Computed values

Task: estimate the r²SCAN+U result for Sr4CaYCu4Co2O14 (space group No. 12).
Answer: E_above_hull 17 meV per atom, density of states at the Fermi energy 0.18 per eV per atom, bare Sommerfeld coefficient 10.9 mJ/(mol K²) and density 5.38 g/cc